Calculated properties

According to r2SCAN, CaSc4Cu5 (P4/mmm) has a ΔE_hull of 26 meV per atom, an E_coh of 3.98 eV/atom, a density of states at the Fermi energy of 0.60 per eV per atom, a γ_bare of 14.2 mJ/(mol K²) and a theoretical density of 5.01 g/cm3.
According to r2SCAN, ScHf4Zn5 (P4/mmm) has a ΔE_hull of 16 meV per atom, an E_coh of 3.95 eV/atom, a density of states at the Fermi energy of 0.47 per eV per atom, a γ_bare of 11.1 mJ/(mol K²), a theoretical density of 10.14 g/cm3 and a SOC-corrected formation energy of -0.266 eV/atom.
According to r2SCAN, iridium diboride (IrB2) (Pmmn) has a ΔE_hull of 59 meV per atom, an E_coh of 6.62 eV/atom, a density of states at the Fermi energy of 0.26 per eV per atom, a γ_bare of 1.83 mJ/(mol K²), a theoretical density of 12.43 g/cm3 and a SOC-corrected formation energy of -0.110 eV/atom.
At the r2SCAN level, Ti4Ge2CO (P-3m1) shows a ΔE_hull of 135 meV per atom, an E_coh of 5.82 eV/atom, a density of states at the Fermi energy of 0.48 per eV per atom, a γ_bare of 9.04 mJ/(mol K²) and a theoretical density of 5.84 g/cm3.